Simulation summary

tetragonal As2 Cu1 Ga3 Te2 (P-4m2) (T/K = 300) was studied in r2SCAN+rVV10, where its frequency at which the normalised accumulated lattice thermal conductivity reaches 50% equals 45 cm⁻¹ and its frequency at which the normalised accumulated lattice thermal conductivity reaches 90% equals 100 cm⁻¹.